AlNi4Si3Y2 [P-4m2], biaxial ε_∥ = +1.6%, (001) plane by PBEsol+DMFT => Sommerfeld coefficient γ 15.26 mJ/(mol K²)
SrCaAl2Si2N6 [P1] by DFT (r2SCAN) => C_V at 50 K 19 J/(mol K), C_V at 100 K 62 J/(mol K), C_V at 200 K 140 J/(mol K), C_V at 298 K 194 J/(mol K), C_V at 600 K 262 J/(mol K), C_V at 1000 K 284 J/(mol K)
AsCs2NaO4 [P21/m] by DFT (r2SCAN) => C_V at 50 K 62.4 J/(mol K), C_V at 100 K 104.8 J/(mol K), C_V at 200 K 144.8 J/(mol K), C_V at 298 K 164.0 J/(mol K), C_V at 600 K 187.2 J/(mol K), C_V at 1000 K 195.2 J/(mol K)
Sn0.71In0.2Ga0.09O1.86 glass by r2SCAN+rVV10 (remark: a learned potential made the glass) => phonon contribution to the entropy at 300 K 2.39 k_B per atom, zero point energy E_ZP 67.7 meV/atom
CaOSnSr2 [P4/mmm] by r2SCAN+rVV10 => energy above the convex hull 23 meV/atom, E_coh 4.24 eV per atom, density of states at the Fermi energy 0.007 per eV per atom, bare electronic specific heat coefficient γ 0.075 mJ/(mol K²), density 4.59 g cm⁻³, SOC-corrected formation energy -1.756 eV per atom
CSiTi2 [P63/mmc] by r2SCAN+DMFT at 600 K with a fixed double counting => magnetic-ion share of the DMFT DOS at the gap edge where that share is smaller (0 if gapless or if a wide band sets the gap) 0.00 %, electronic heat capacity coefficient by DMFT 4.48 mJ/(mol K²)
MgTe [P42/mnm] by r2SCAN+rVV10 => C_V at 50 K 19.2 J/(mol K), C_V at 100 K 32.4 J/(mol K), C_V at 200 K 43.6 J/(mol K), C_V at 298 K 46.8 J/(mol K), C_V at 600 K 49.0 J/(mol K), C_V at 1000 K 49.6 J/(mol K)
Li2UTi2Se6 [C2/m] by DFT (r2SCAN) => E_coh 4.45 eV per atom, density of states at the Fermi energy 0.32 per eV per atom, bare electronic specific heat coefficient γ 8.5 mJ/(mol K²), density 5.57 g cm⁻³, SOC-corrected formation energy -1.440 eV per atom
AsCaNi4P2 [P4/mmm] by DFT (r2SCAN) => energy above the convex hull 73 meV/atom, E_coh 4.46 eV per atom, density of states at the Fermi energy 0.57 per eV per atom, bare electronic specific heat coefficient γ 10.80 mJ/(mol K²), density 6.20 g cm⁻³
Ag2O4P [I4/mmm] by DFT (r2SCAN) => S_vib at 50 K 33.6 J/(mol K), S_vib at 100 K 74.9 J/(mol K), S_vib at 200 K 138.6 J/(mol K), S_vib at 298 K 186.2 J/(mol K), S_vib at 600 K 287.7 J/(mol K), S_vib at 1000 K 371.0 J/(mol K)
ZnGa2 [I4/mmm] by DFT (r2SCAN) => energy above the convex hull 120 meV/atom, E_coh 2.26 eV per atom, density of states at the Fermi energy 0.35 per eV per atom, bare electronic specific heat coefficient γ 2.43 mJ/(mol K²), density 6.85 g cm⁻³
RhSi2 [Fm-3m] by DFT (r2SCAN) => direction-averaged CLTE at 300 K 7.935 ×10⁻⁶ K⁻¹, Grüneisen constant γ at 300 K 1.664, heat capacity at constant pressure (300 K) 67.65 J/(mol K), standard entropy at 298.15 K 77.94 J/(mol K)
CoMn2Sn [Imm2] by DFT (r2SCAN) => E_coh 3.64 eV per atom, density of states at the Fermi energy 0.56 per eV per atom, bare electronic specific heat coefficient γ 5.32 mJ/(mol K²), density 7.91 g cm⁻³, SOC-corrected formation energy -0.027 eV per atom
Pb2(CO3)Cl2 [P4/mbm] by DFT (r2SCAN) => C_V at 50 K 70.4 J/(mol K), C_V at 100 K 112.8 J/(mol K), C_V at 200 K 141.6 J/(mol K), C_V at 298 K 155.2 J/(mol K), C_V at 600 K 179.2 J/(mol K), C_V at 1000 K 190.4 J/(mol K)
bulk Co2Al5 by DFT (r2SCAN) => reaction volume change ΔV/V_0 (elements → compound) -6.42 %, ΔH_f -281.61 kJ/mol, energy with respect to the most stable combination of other phases -30.73 kJ/mol, Young's modulus E 231.600 GPa, bulk modulus 138.5 GPa, rigidity modulus 94.8 GPa
IrTi [Cmmm], biaxial ε_∥ = -1.5%, (001) plane by PBEsol+DMFT => Sommerfeld coefficient γ 3.898 mJ/(mol K²)
Pt14RhV [P4/mmm] by DFT (r2SCAN) => energy above the convex hull 16 meV/atom, E_coh 5.76 eV per atom, density of states at the Fermi energy 1.30 per eV per atom, bare electronic specific heat coefficient γ 49.0 mJ/(mol K²), density 19.87 g cm⁻³, SOC-corrected formation energy -0.148 eV per atom
Co2Pd2Zr7 [Imm2] by DFT (r2SCAN) => energy above the convex hull 89 meV/atom, E_coh 5.52 eV per atom, density of states at the Fermi energy 0.90 per eV per atom, bare electronic specific heat coefficient γ 23.4 mJ/(mol K²), density 7.49 g cm⁻³
CuO10Si4Sr [P4/ncc] by DFT (r2SCAN) => C_V at 50 K 46 J/(mol K), C_V at 100 K 107 J/(mol K), C_V at 200 K 200 J/(mol K), C_V at 298 K 259 J/(mol K), C_V at 600 K 344 J/(mol K), C_V at 1000 K 376 J/(mol K)
Au3In2 in which tin replaces 2 of 8 indium atoms by DFT (r2SCAN) => reaction volume change ΔV/V_0 (elements → compound) 1.30 %, ΔH_f -0.1948 eV/atom, energy with respect to the most stable combination of other phases 0.0072 eV/atom
Ge2IrRuY [I-4m2] by DFT (r2SCAN) => energy above the convex hull 0.0 meV/atom, E_coh 5.86 eV per atom, density of states at the Fermi energy 0.33 per eV per atom, bare electronic specific heat coefficient γ 3.90 mJ/(mol K²), density 9.97 g cm⁻³, SOC-corrected formation energy -0.795 eV per atom
LaCo2In [Pmma] by DFT (r2SCAN) => energy above the convex hull 109 meV/atom, E_coh 4.17 eV per atom, density of states at the Fermi energy 0.71 per eV per atom, bare electronic specific heat coefficient γ 6.68 mJ/(mol K²), density 7.65 g cm⁻³
CdO6Rb2Se2 [R-3m] by DFT (r2SCAN) => S_vib at 50 K 43 J/(mol K), S_vib at 100 K 120 J/(mol K), S_vib at 200 K 235 J/(mol K), S_vib at 298 K 320 J/(mol K), S_vib at 600 K 490 J/(mol K), S_vib at 1000 K 624 J/(mol K)
CaMg2N2 [P-3m1] by DFT (r2SCAN) => S_vib at 50 K 2.5 J/(mol K), S_vib at 100 K 14.5 J/(mol K), S_vib at 200 K 51.5 J/(mol K), S_vib at 298 K 86.5 J/(mol K), S_vib at 600 K 162.5 J/(mol K), S_vib at 1000 K 223.5 J/(mol K)
AlFePt2 [Pmmm] by DFT (r2SCAN) => energy above the convex hull 50 meV/atom, E_coh 5.58 eV per atom, density of states at the Fermi energy 0.47 per eV per atom, bare electronic specific heat coefficient γ 4.44 mJ/(mol K²), density 13.9 g cm⁻³, SOC-corrected formation energy -0.653 eV per atom
IrMoNiV [Pmmm] by DFT (r2SCAN) => energy above the convex hull 40 meV/atom, E_coh 5.81 eV per atom, density of states at the Fermi energy 0.59 per eV per atom, bare electronic specific heat coefficient γ 5.52 mJ/(mol K²), density 12.49 g cm⁻³, SOC-corrected formation energy -0.297 eV per atom
InY4Zn3 [R-3m] by r2SCAN, harmonic => vib. entropy (298 K, r2SCAN) 336.8 J/(mol K), largest vibrational wavenumber at the Brillouin-zone centre (r2SCAN, LO shift omitted) 159 cm⁻¹, wavenumber of the largest imaginary mode at the r²SCAN level (written as negative, 0 if absent) 0 cm⁻¹, r2SCAN-calculated lowest optical vibrational frequency at Γ (minus sign for imaginary modes) 78 cm⁻¹, phonon DOS centroid (r2SCAN) 113 cm⁻¹, vibrational zero-point energy at the r²SCAN level 21.0 meV/atom
Ga(IO3)3 [P63] by DFT (r2SCAN) => C_V at 50 K 55 J/(mol K), C_V at 100 K 121 J/(mol K), C_V at 200 K 203 J/(mol K), C_V at 298 K 247 J/(mol K), C_V at 600 K 298 J/(mol K), C_V at 1000 K 315 J/(mol K)
Co3NiSi8 [Pm-3m] by DFT (r2SCAN) => S_vib at 50 K 7 J/(mol K), S_vib at 100 K 41 J/(mol K), S_vib at 200 K 144 J/(mol K), S_vib at 298 K 235 J/(mol K), S_vib at 600 K 425 J/(mol K), S_vib at 1000 K 574 J/(mol K)
Ca2LiNRh [P4/mmm] by PBEsol+DMFT => Sommerfeld coefficient γ 5.805 mJ/(mol K²)
AgCr4InTe8 [F-43m] by r2SCAN+rVV10 => energy above the convex hull 0.0 meV/atom, E_coh 3.34 eV per atom, density of states at the Fermi energy 0.03 per eV per atom, bare electronic specific heat coefficient γ 1.1 mJ/(mol K²), density 6.23 g cm⁻³, SOC-corrected formation energy -0.418 eV per atom
Ni2Be [I4/mmm] by r2SCAN, harmonic, at constant volume => harmonic vibrational heat capacity at 298 K calculated with r2SCAN 61.5 J/(mol K)